Calculated properties

triclinic C20H12Cd3N14S6 [P-1, #2]; r²SCAN+rVV10; convex hull distance ΔE_hull: 275 meV/atom; cohesive energy per atom: 4.88 eV/atom; density: 2.20 g/cm³
cubic Er5Mg24 [I-43m, #217]; DFT (r2SCAN); per-atom electron population of the occupied Er(5d) states: 2.7; Er 5d-band center vs. E_F (occupied states): -1.28 eV
stannite Cu2CdGeTe4, neutral cadmium vacancy, cadmium chemical potential at its upper limit; r²SCAN+rVV10; formation energy E_f: 1.20 eV
orthorhombic ZrVCr [Imma, #74]; DFT (r2SCAN); single-crystal elastic constant C44: 40.5 GPa; single-crystal elastic constant C55: 19.2 GPa; single-crystal elastic constant C66: 14.7 GPa
monoclinic C3H5N5O [P21/c, #14]; r²SCAN+rVV10; per-atom electron population of the occupied N(2p) states: 3.8; centre of gravity of the occupied N 2p states with respect to the top of the valence band: -4.43 eV
monoclinic LaBiO4 [C2/c, #15]; DFT (r2SCAN); volume: 14.9 Å³ per atom
monoclinic Cs3GdP2S8 [P21, #4]; r²SCAN+rVV10; paramagnetic Curie–Weiss temperature: -0.50 K
orthorhombic LiNdTi2O6 [Pmc21, #26]; DFT (r2SCAN); clamped-ion dielectric permittivity ε(∞): 5.16; ionic dielectric constant: 30.2; index of refraction: 2.27; optical birefringence: 0.093; reflectivity below the band gap: 0.151; high-frequency polarizability α_∞: 15.6 Å³ per formula unit
monoclinic Na3MnBr6 [C2/c, #15]; r²SCAN+U+rVV10 shifted to the HSE06 gap; computed optical absorption onset relative to E_g: 0.13 eV; threshold energy for direct absorption of 10 per micrometer: 1.65 eV; linear absorption coefficient (direct transitions, 589 nm): 15 per μm; ideal solar cell efficiency for a 0.5 μm thick absorber with direct absorption only: 21.7 %
cubic Nb2MoAu [Fm-3m, #225]; DFT (LDA); volume: 16.6 Å³ per atom
cubic Ni6IrO8 [Fm-3m, #225]; DFT (r2SCAN); ΔH_f: -1.03 eV/atom
Zn2MoO4(TeO3) [P21], Co on Zn's site, site 2a at 0.02 0 0.26; hybrid DFT (HSE06); (0/1+) CTL above the VBM: 1.38 eV; donor ionization energy (0/1+): 3.42 eV
hexagonal NbB4 [P63/mmc, #194]; DFT (PBEsol); compression modulus: 258 GPa
orthorhombic CsSn2GeSb3 [Pnma, #62]; hybrid DFT (HSE06); computed minimum direct band gap: 0.79 eV; density: 5.18 g/cm³; E_compound − E_competing phases: 24 meV/atom
corundum-type V2O3 [R-3c]; HSE03; maximum atom-resolved spin moment: 1.674 Bohr magnetons; vs measured: ordered moment 1.2 μB (for V)
cubic ordered Ga0.25Al0.75Sb [P-43m, #215], temperature: 300; r²SCAN+rVV10; largest principal value of the r2SCAN BTE lattice thermal conductivity tensor at 300 K: 41.29 W/mK; average lattice thermal conductivity κ_L at 300 K without isotope scattering (Boltzmann transport equation, r2SCAN): 42.19 W/mK; relative weight of four-phonon processes in the scattering of heat-conducting phonons at 300 K from r2SCAN with van der Waals interactions: 17 %; cutoff MFP giving half of the total lattice thermal conductivity at 300 K by the BTE with the r2SCAN meta-GGA: 754.4 nm; r2SCAN-BTE κ_l ∥ a at 300 K: 41.29 W/mK; b-axis lattice thermal conductivity at 300 K from the Boltzmann transport equation with r2SCAN: 41.29 W/mK
tetragonal Sr2Pt4Sb3As [P-4m2, #115]; DFT (r2SCAN); orbital-resolved DOS at E_F for Sr 4d (eV⁻¹ per Sr atom): 0.36; orbital-resolved DOS at E_F for Pt 5d (eV⁻¹ per Pt atom): 0.36; orbital-resolved DOS at E_F for Sb 5s (eV⁻¹ per Sb atom): 0.061; orbital-resolved DOS at E_F for Sb 5p (eV⁻¹ per Sb atom): 0.46; orbital-resolved DOS at E_F for As 4s (eV⁻¹ per As atom): 0.066; orbital-resolved DOS at E_F for As 4p (eV⁻¹ per As atom): 0.47
tetragonal La4CuZn [P4/mmm, #123]; DFT (r2SCAN); nearest-neighbour La–Cu distance: 3.17 Å; nearest-neighbour La–Zn distance: 3.21 Å
orthorhombic Rb4Ag2BiSb [Amm2, #38], 121Sb Mössbauer spectrum; r²SCAN+rVV10; Sb isomer shift δ (vs. InSb): 1.02 mm/s; signed quadrupole coupling constant (QCC) of Sb: 4.21 mm/s; electric field gradient V_zz at Sb: -9.60 ×10²¹ V/m²; electric field gradient asymmetry η at the antimony nucleus: 0.81
AlInAs2 (100) [P-4m2] [zincblende (110)]/ZnSnP2 (110) [I-42d] interface; r²SCAN+rVV10 with dielectric-dependent hybrid r²SCAN band edges (remark: not checked against measurements); VBO (AlInAs2 − ZnSnP2): 0.17 eV; CBO (AlInAs2 − ZnSnP2): -0.02 eV
Ba2Nb2O5N [I4/mmm]; DFT (r2SCAN); volume: 13.8 Å³ per atom
MnCo2Al4 [R-3m]; DFT (r2SCAN); logarithmic volume derivative of the magnetic moment: 0.83; bulk modulus B: 144 GPa
La4Ga2O [I4/mmm]; DFT (r2SCAN); electric field gradient V_zz at Ga: -2.37 ×10²¹ V/m²; electric field gradient asymmetry η at the gallium nucleus: 0.00; absolute value of eQV_zz/h at the gallium nucleus: 9.80 MHz; position of the highest-frequency peak in the gallium NQR spectrum: 4.90 MHz; electric field gradient V_zz at O: 5.13 ×10²¹ V/m²; electric field gradient asymmetry η at the oxygen nucleus: 0.00
tetragonal Ag2CdSnTe4 [I-42m, #121]; hybrid DFT (HSE06); computed minimum direct band gap: 0.58 eV